According to GGA-PBE, Co3PdCu2 (P3m1) has a unit-cell volume (6 atoms) of 72.95 Å³. According to r²SCAN, MgSc2O4 (Imma) has a unit-cell volume (28 atoms) of 329.6 Å³. At the r²SCAN level, Ca3OTe2 (P-3m1) shows a unit-cell volume of 151.7 Å³, a number of formula units Z of 1 and a volume per atom of 25.28 Å³. According to GGA-PBEsol, K2AgInBr6 (Fm-3m) has a unit-cell volume of 1268 Å³, a number of atoms in the cell of 40 and a volume per atom of 31.71 Å³. At the r²SCAN+SOC level, Rb2Cu2HfS4 (C222) shows a unit-cell volume of 436.1 Å³ and a number of atoms in the cell of 18. According to r²SCAN, NiPdIn2 (C2/m) has a unit-cell volume of 449.5 Å³ and a number of atoms in the cell of 24. At the PBE+U level, MnBiVO5 (P-1) shows a unit-cell volume (16 atoms) of 239.8 Å³. According to r²SCAN+rVV10, RbHgI3 (P4/mmm) has a unit-cell volume (5 atoms) of 195.5 Å³. According to r²SCAN, Ca3HfSnO7 (Cc) has a unit-cell volume of 632.2 Å³ and a number of formula units Z of 4. According to SevenNet-l3i5 (machine-learned potential), PtMnSi (F-43m) has a unit-cell volume of 203.8 Å³ and a number of formula units Z of 4. According to GGA-PBEsol, Sc2InGaO6 (Cm) has a unit-cell volume of 235.4 Å³ and a number of atoms in the cell of 20. According to GGA-PBE, anatase titania (I41/amd) has a unit-cell volume (12 atoms) of 140.4 Å³. According to HSE, Ba2Pd6GeAs (R-3m) has a unit-cell volume (hexagonal axes) of 655.6 Å³ and a number of atoms in the cell of 30. According to WC, beta-NiZn (Pm-3m) has a unit-cell volume (2 atoms) of 23.01 Å³. At the r²SCAN level, cobalt monosulfide (Pa-3) shows a unit-cell volume (Z = 8) of 268.0 Å³. According to DFT-LDA, rock salt cadmium(II) oxide has a unit-cell volume of 100.4 Å³ and a number of formula units Z of 4. At the MACE-MPA-0 (machine-learned potential) level, PtCo2Ni (P4/mmm) shows a unit-cell volume of 49.26 Å³ and a number of atoms in the cell of 4. According to GFN1-xTB (tight binding), gallium(III) arsenide has a unit-cell volume (Z = 4) of 192.6 Å³. At the GGA-PBE level, Ni5Al3Si2 (R-3m) shows a unit-cell volume (hexagonal axes) of 349.2 Å³ and a number of formula units Z of 3. According to r²SCAN, YAl3Ga2N6 (P3m1) has a unit-cell volume (Z = 1) of 115.8 Å³. According to r²SCAN+D4, PO2Cl3 (P21) has a unit-cell volume of 270.1 Å³ and a number of formula units Z of 2. According to HSE, cubic perovskite caesium tantalate has a unit-cell volume of 68.81 Å³ and a number of formula units Z of 1. At the r²SCAN+rVV10 level, C15H13ClI2N2O3 (P-1) shows a unit-cell volume (Z = 2) of 835.9 Å³. According to GGA-PBE, half-Heusler titanium cobalt antimonide (F-43m) has a unit-cell volume of 204.6 Å³ and a number of formula units Z of 4.